Simulation summary

O2Zr (space group Pca21, #29), V_Zr center by r2SCAN with HSE06 band edges (remark: further charges may be stable) → (1+/2+) charge transition level above the VBM 0.29 eV, (1+/2+) charge transition level below the CBM 5.21 eV, (1-/1+) charge transition level above the VBM 1.37 eV, (1-/1+) charge transition level below the CBM 4.12 eV, (2-/1-) charge transition level above the VBM 1.77 eV, (2-/1-) charge transition level below the CBM 3.73 eV
Co2Hf3Si3 (space group Cmcm, #63) by r²SCAN → G-modulus 112 GPa, tensile modulus 279 GPa
chalcopyrite AlAs2In, (110) surface plane, As-terminated, with InAl beneath by r2SCAN+rVV10 → isotropic surface stress f (tensile positive) 0.6 N/m
B6Hf2Sc (space group P-31m, #162), Sc_Hf^{0} center, 27-atom supercell, referenced to the pure elements by rMS-RPBEl (remark: doubtful: it includes the strain energy of another functional's geometry) → E_f 0.75 eV
CoV8 (space group R-3, #148), double counting: fixed, bands: pbesol, kelvin: 600 by PBEsol+DMFT at 600 K with a fixed double counting, paramagnetic → DMFT spectral gap in the paramagnetic state 0.0 eV, m*/m_DFT from DMFT 1.28, Sommerfeld coefficient γ per formula unit from DMFT 30.7 mJ/(mol K²), largest PM-state long-lived site magnetic moment along one axis calculated with DMFT 0.25 Bohr magnetons, maximum DMFT instantaneous local moment √⟨m_z²⟩ 1.89 Bohr magnetons
InPdPtZn (space group F-43m, #216) by r²SCAN → wavelength of the dip in R(λ) 410 nm, reflectance at the dip 29 %
Lu2OsAg (space group Fm-3m) by r²SCAN → reflectivity for light of wavelength 450 nm 46 %, reflectivity for light of wavelength 550 nm 47 %, reflectivity for light of wavelength 633 nm 54 %, reflectivity for light of wavelength 650 nm 57 %
AsMgPSn (space group I212121, #24), (013) surface plane by r2SCAN+rVV10 → surface energy 0.89 J m⁻²
Pb3Si2Sn3 (space group P3m1, #156), (0001) plane strained biaxially by +1%, remaining dimensions unchanged by PET-OMat-S (machine-learned potential) → lowest optical phonon frequency at Γ (imaginary shown as negative) 19.18 cm-1
CdO7S2 (space group P21/c, #14), temperature: 300 K by r²SCAN → isochoric heat capacity Cv 1.91 MJ/(m³ K)
FeRuV4 (space group P4/mmm, #123) by r²SCAN → wavelength of the dip in R(λ) 690 nm, reflectance at the dip 58 %
Be2MgTe3 (space group Cc, #9), F_Te center, position 4a, x/a = 0.36, y/b = 0.4, z/c = 0.1 by r2SCAN+rVV10 with HSE06 band edges → free-to-bound emission linewidth at room temperature (hole capture in charge state -1) 0.52 eV
Ni3Sc4Si (space group Pmm2, #25) by r²SCAN → Sc-3d N(E_F) per eV per Sc atom 0.99, Ni-3d N(E_F) per eV per Ni atom 0.36, Si-3p N(E_F) per eV per Si atom 0.47
CuF6TiTl (space group P-31c, #163) by r²SCAN → formation energy relative to the convex hull 101 meV per atom, cohesive energy E_c 4.50 eV per atom, calculated density 4.65 g/cm3, ΔE_f with SOC -2.704 eV per atom
BiGe2O6 (space group P-31m, #162), element: Bi by r2SCAN, with a core hole → mean Bi 4f7/2 core-level binding energy from core-hole calculations 156.68 eV, range of Bi 4f7/2 core-level binding energies across sites 0.00 eV
IrMnO4 (space group Cmmm, #65) by r2SCAN+U → magnetization 0.40 T, spin polarisation at the Fermi level 41 %
As2YZr (space group R-3m, #166), in the YZrP2 lattice by optB88-vdW → theoretical energy gap 0.00 eV
Bi5Pd3Sr2 (space group Cmc21, #36), (021) surface plane by r2SCAN+rVV10 → surface energy 0.70 J m⁻²
C10H12N8S2Zn (space group C2/c, #15) by HSE06 → theoretical lowest direct bandgap 5.15 eV, theoretical band gap including spin-orbit coupling 5.15 eV
As3Ba4O14Sb (space group C2/m, #12) by DD-RSH-CAM → theoretical energy gap 3.43 eV
NiPt3Cu12 (space group P4/mmm) by r²SCAN → imaginary part of the interband dielectric function at 0.5 eV 19, imaginary part of the interband dielectric function at 0.75 eV 27, imaginary part of the interband dielectric function at 1 eV 38, imaginary part of the interband dielectric function at 1.25 eV 30, imaginary part of the interband dielectric function at 1.5 eV 25, imaginary part of the interband dielectric function at 2 eV 17
MgMn2O4 (space group I41/amd) by r2SCAN+U → electron effective mass m_n* (density of states) 2.2 m0, effective DOS N_c (T = 300 K) 8.1e+19 cm^-3, energy difference from the first conduction band to the next with the same spin 0.04 eV, effective mass (holes) 2.5 m0, hole density-of-states effective mass 6.1 m0, effective density of states for holes at room temperature 3.8e+20 cm^-3
AuGe2In3Sr3 (space group P-62m, #189) by r²SCAN → compression modulus 51 GPa
MoNbPt6 (space group Pmm2, #25) by r²SCAN → minimum Mo–Pt interatomic distance 2.73 Å, nearest-neighbour Pt–Pt distance 2.73 Å, minimum Nb–Pt interatomic distance 2.76 Å
Cu3Mn3O16Te2 (space group Cm, #8) by r2SCAN+U → normalized volume derivative of the magnetic moment, (V/M)(dM/dV) 0.29, K 119 GPa
cubic perovskite F3HgRb by r²SCAN → ratio of bulk modulus to shear modulus 3.76, compressional wave velocity 3.67 km s⁻¹, shear wave velocity 1.63 km s⁻¹, Debye-averaged speed of sound 1.84 km s⁻¹, Θ_D 206 K, minimum lattice thermal conductivity κ_min 0.55 W/mK
Gd5Rh3 (space group P63/mcm, #193) by r²SCAN → Gd-5d N(E_F) per eV per Gd atom 0.64, Gd-4f N(E_F) per eV per Gd atom 0.019, Rh-4d N(E_F) per eV per Rh atom 0.22
Cs2F5NaOSn (space group I4mm, #107) by HSE06 → theoretical lowest direct bandgap 4.62 eV, theoretical band gap including spin-orbit coupling 4.62 eV, theoretical E_g^dir (with SOC) 4.62 eV
AgMg4Rh3 (space group R-3m, #166) by r²SCAN → imaginary part of the interband dielectric function at 3 eV 8.1, imaginary part of the interband dielectric function at 5 eV 3.7
NaCuTiS3 (space group Pnma), Na vacancy, in the growth that favours it most by r2SCAN with HSE06 band edges (remark: further charges may be stable) → ΔH_f (E_F = E_VBM + E_g/2) 0.03 eV
Li2O (space group Pnma), Na on Li's site, site 4c at 0.01 0.25 0.16 by r2SCAN with HSE06 band edges → emission FWHM at room temperature for electron capture in charge state +1 0.79 eV
MnO3V (space group P-1, #2), temperature: 300 K by r2SCAN+U → median phonon mean free path for heat conduction 40 nm, median phonon group velocity (heat-carrying modes) 3.7 km s⁻¹, κ-weighted median phonon relaxation time 8.3 ps